DFT results

With r2SCAN, we obtain for Zn3Pd2La2 in C2/m, No. 12 a unit cell volume (14 atoms) of 291.8 Å³ and a volume per atom of 20.84 Å³.
Calculations on NpLi4O5 in I4/m, No. 87 with r2SCAN yield a unit cell volume of 195.5 Å³, a number of formula units Z of 2 and a volume per atom of 9.773 Å³.